At the r2SCAN+rVV10 level, hafnium diantimonide (HfSb2) (C2/m, No. 12) shows a magnetic moment of 0.00 μB/formula unit.

At the DFT-r2SCAN level, Ru2Nb9Mg2Na3 (P4/mmm, No. 123) shows a total spin moment of 0.00 μB/formula unit.

At the DFT-PBE level, ErCo2B2 (P-1) (remark: 4f moments left out) shows a total magnetic moment of 0.00 μB/formula unit.

At the DFT-HSE06 level, Mn3Ba4O10 (Cmce, No. 64) shows a total spin moment of 0.00 μB/formula unit.

At the r2SCAN+rVV10 level, Bi2Sr5 (C2/c, No. 15) shows a net moment of 1.94 μB per formula unit.

At the DFT-r2SCAN level, CoMoB (Pnma, No. 62) shows a net moment of 0.00 μB per formula unit.

At the DFT-r2SCAN level, Al3CoO6 (Ia-3, No. 206) shows a total spin moment per formula unit of 0.00 μB.

At the DFT-r2SCAN level, Sn2Mn6LaGe4 (P6/mmm, No. 191) (remark: the magnetic order is undecided) shows a total spin moment of 0.00 μB per formula unit.

At the DFT-r2SCAN level, Ru2Ta3P2 (P4/mmm, No. 123) (remark: the magnetic order is undecided) shows a magnetic moment of 0.34 μB/formula unit.

According to DFT-PBE, FeScLa2O6 (P-6m2, No. 187) (remark: not the ground state) has a total magnetic moment of 4.30 μB/formula unit.

At the DFT-PBEsol level, RhBaSrO4 (I4mm, No. 107) (remark: doubtful) shows a net moment per formula unit of 0.86 μB.

According to r2SCANh, RhVO4 (Pnc2) has a net moment of 0.00 μB per formula unit.